DFT results

HgNpVI₆ (space group P312) was studied in HSE06, where its calculated band gap equals 1.1 eV. Within r2SCAN+rVV10, a cubic HoTl (110)/tetragonal BaTiO₃ (100) junction (remark: this method failed a lab check: work of separation) is found to have a separation work of 2.83 J m⁻². a tetragonal Sn (101)/hexagonal Zn (0001) junction was studied in r2SCAN+rVV10, where its separation work equals 0.898 J m⁻², its closest atomic contact across the interface equals 2.83 Å and its contact potential difference Φ(Sn) − Φ(Zn) equals -0.108 eV. Within r2SCAN shifted to the HSE06 gap, CZTS (space group P-42m) is found to have a calculated energy difference ΔE (absorption onset minus band gap) of 0.08 eV, a direct absorption edge (α = 10 μm⁻¹) of 2.04 eV, an optical absorption coefficient for vertical transitions at a wavelength of 589 nm of 11 per μm and a η_max of an ideal 0.5 μm thick solar cell (direct transitions only) of 28.4 %. melilite-type Ca₂ZnSi₂O₇ was studied in PBE0, where its lattice constant a equals 7.831 Å and its c-axis length equals 5.009 Å. As measured, it has a = 7.828, c = 5.014 Å (hardystonite, single crystal, X-ray diffraction). Within r2SCAN, Cu₂MgMnS₄ (space group I-42m) is found to have an average second-order on-site IFC of Cu atoms of 86 N/m, an average second-order on-site IFC of Mg atoms of 101 N/m, an average second-order on-site IFC of Mn atoms of 157 N/m and an average second-order on-site IFC of S atoms of 129 N/m. The (001) surface of LuPO4 (space group I41/a) (13.7 Å film) was studied in r2SCAN+rVV10, where its valence band maximum below the vacuum level equals 7.6 eV. P-type conduction in Mg₂ZnTe₃ (space group Cc) was studied in r2SCAN + SOC, where its (PF/τ)_max (300 K) equals 7.3 ×10¹⁰ W/(m K² s), its (PF/τ)_max (600 K) equals 20 ×10¹⁰ W/(m K² s) and its (PF/τ)_max (900 K) equals 33 ×10¹⁰ W/(m K² s). Within HSE06, the (010) LaCuO₃ surface (space group Pbcm) (12.6 Å film) is found to have a calculated lowest direct bandgap of 2.413 eV. K₂Mg₂Si₂O₇ (space group P-31m) was studied in PBEsol, where its heat of formation equals -2.7 eV per atom. Within r2SCAN, HfZrSi₄ (space group Amm2) is found to have a smallest silicon–silicon separation d_min of 2.39 Å, a shortest Hf–Si distance of 2.70 Å and a shortest Zr–Si distance of 2.72 Å. MgMnHfSe4 (space group Imma) was studied in r2SCAN, where its rms vibrational amplitude of magnesium along a single axis at T = 298 K equals 0.116 Å, its rms vibrational amplitude of manganese along a single axis at T = 298 K equals 0.136 Å, its rms vibrational amplitude of hafnium along a single axis at T = 298 K equals 0.110 Å and its rms vibrational amplitude of selenium along a single axis at T = 298 K equals 0.105 Å. Cs₄Bi₂CuCl₁₂ (space group C2/m) was studied in r2SCAN+U+rVV10, where its energy above the ground-state hull equals 2 meV per atom, its mass density equals 4.13 g cm⁻³ and its DFT+SOC formation energy equals -1.602 eV per atom. amorphous 49.4ZnO–17.6Ga₂O₃–16.5SnO₂–16.5WO₃ (mol%) was studied in r2SCAN+rVV10 (remark: a learned potential made the glass), where its average BEC of Ga equals 3.05 e, its average BEC of O equals -2.00 e, its average BEC of Sn equals 3.98 e, its average BEC of W equals 5.33 e and its average BEC of Zn equals 2.22 e. Within PBEsol, RbAuF₆ (space group R-3m) (remark: doubtful) is found to have a CBM effective mass of 3.09 mₑ. Within r2SCAN+U, Sr₂MnTiO₅ (space group Ima2) is found to have a heat of formation of -3.0 eV per atom.